Calculated properties

Calculations on Sc$_8$Si (I4/mmm, tetragonal) with r2SCAN meta-GGA yield a unit cell volume (18 atoms) of 409.6 Å³.